Q: What does a learned potential, harmonic, at constant volume, on a structure that the potential relaxed and DFT didn't give for trigonal PdZr3S6 [P31m]?
A: The lattice specific heat C_v at 298 K (harmonic phonons, ML potential) is 224 J/(mol K).

Q: What does PBEsol, harmonic, at constant volume give for tetragonal PmCuOSe [P4/nmm]?
A: The isochoric heat capacity at T = 298 K from harmonic lattice dynamics (DFT-PBEsol) is 90.0 J/(mol K).

Task: estimate the PET-OMAD-S (machine-learned potential) result for delafossite CuGaO2 [R-3m].
Answer: lowest Γ-point phonon frequency excluding acoustic modes (imaginary reported as negative) 121.2 cm⁻¹, mean linear expansion coefficient α at 300 K 7.290 ppm/°C, in-plane (⊥ c) coefficient of linear thermal expansion at 300 K 10.87 ppm/°C, CTE ∥ c at 300 K 0.128 ppm/°C, Grüneisen coefficient at a temperature of 300 K 1.131 and constant-pressure heat capacity at 300 K 78.56 J/(mol K)

Q: What does self-consistent phonons (a learned potential corrected by PBEsol, on DFT's structure as the potential relaxed it when warm) give for rhombohedral Ti4NbC4N [R-3m] (temperature: 300)?
A: The S_vib(300 K) from SCPH with a PBEsol-corrected MLIP is 137 J/(mol K) and the dynamical stabilization temperature (SCPH, PBEsol-corrected potential) is 0.0 K.

Q: What does PET-OMat, harmonic (on a structure that the potential relaxed and DFT didn't) give for tetragonal Ba2CrNpO6 [P4/mbm]?
A: The MLIP ratio of the top to the bottom of the first phonon gap (1 if gapless) is 1.1, the MLIP zero-point energy E_ZPE is 47.7 meV/atom, the MLIP vibrational entropy S_vib at 298 K is 253 J/(mol K) and the lattice specific heat C_v at 298 K (harmonic phonons, ML potential) is 215 J/(mol K).

Q: What does PET-OMAD-S (machine-learned potential) give for rhombohedral ScAlN2 [R-3m]?
A: The lowest Γ-point phonon frequency excluding acoustic modes (imaginary reported as negative) is 211.9 cm⁻¹, the mean linear expansion coefficient α at 300 K is 7.660 ppm/°C, the in-plane (⊥ c) coefficient of linear thermal expansion at 300 K is 7.855 ppm/°C, the CTE ∥ c at 300 K is 7.271 ppm/°C, the Grüneisen coefficient at a temperature of 300 K is 1.692 and the constant-pressure heat capacity at 300 K is 72.64 J/(mol K).

Q: What does r2SCAN, harmonic give for cubic Ba2GaSbO6 [Fm-3m] (element: Sb)?
A: The upper bound over lower bound of the lowest forbidden phonon frequency range (DFT-r2SCAN, 1 if there is none) is 1.12, the zero-point energy (r2SCAN) is 56.0 meV/atom, the vibrational contribution to the entropy at 298 K using the r²SCAN functional is 223 J/(mol K), the average vibrational frequency of Sb (r2SCAN) is 242 cm⁻¹, the mean force constant of Sb (r2SCAN) is 532 N/m and the r2SCAN rms vibrational amplitude of Sb per Cartesian direction at 0 K is 0.0272 Å.

Experiment gives TaAl3 (I4/mmm) a linear thermal expansion coefficient of 11.7 10⁻⁶/K.
Task: estimate the DFT-PBEsol result for D022 TaAl3.
Answer: mean linear expansion coefficient α at 300 K 8.785 ppm/°C, Grüneisen coefficient at a temperature of 300 K 1.564, constant-pressure heat capacity at 300 K 89.28 J/(mol K) and entropy S at T = 298.15 K 96.12 J/(mol K)

Task: estimate the a learned potential, quasi-harmonic to first order, at constant pressure, on a structure that the potential relaxed and DFT didn't result for orthorhombic GdNi2B6 [Immm].
Answer: molar heat capacity C_p at 300 K using a machine-learning force field 153.9 J/(mol K)

Task: estimate the PBEsol, quasi-harmonic to first order, at constant pressure, with the electrons' part, if any result for cubic HoIn3 [Pm-3m].
Answer: C_p at 300 K (PBEsol) 102.0 J/(mol K)

In the lab, SrCl2 (Fm-3m) at ambient pressure shows a linear thermal expansion coefficient of 29 10⁻⁶/K (approximate, from initial measurements) and a standard entropy of 117 J/(mol K) (298 K). In the lab, SrCl2 (α, Fm-3m) at ambient pressure shows a heat capacity of 18.07 cal/(mol K) (298 K).
Task: estimate the DFT (LDA) result for fluorite-type SrCl2 (at 1.5 gigapascals).
Answer: lowest Γ-point phonon frequency excluding acoustic modes (imaginary reported as negative) 168.0 cm⁻¹, mean linear expansion coefficient α at 300 K 16.66 ppm/°C, Grüneisen coefficient at a temperature of 300 K 1.638, constant-pressure heat capacity at 300 K 72.99 J/(mol K) and entropy S at T = 298.15 K 105.54 J/(mol K)

Task: estimate the PBEsol, quasi-harmonic to first order, at constant pressure, with the electrons' part, if any result for cubic U2NiGa6 [Fm-3m].
Answer: C_p at 300 K (PBEsol) 225.9 J/(mol K)